Computed values

Within DFT-r2SCAN, Cs6O7Ti2 [P2_1/c] is found to have an E_hull of 0.0 meV/atom, a cohesive energy (E_coh) of 4.62 eV per atom and a mass per unit volume of 4.60 g/cc. Within DFT-HSE06, C17H18O [P-1] is found to have a theoretical smallest valence-to-conduction band separation at the same k-point of 4.61 eV and a theoretical fundamental gap including spin–orbit effects of 4.56 eV. Ag3Sn2Si3P6 [I-43m] was studied in DFT-r2SCAN, where its conduction-band effective mass equals 0.33 m_0. Within DFT-r2SCAN, chalcopyrite zinc silicon arsenide (at a temperature of 300 K) is found to have a frequency ω at which the normalized cumulative κ_L reaches 50% of 50 1/cm and a frequency ω at which the normalized cumulative κ_L reaches 90% of 116 1/cm.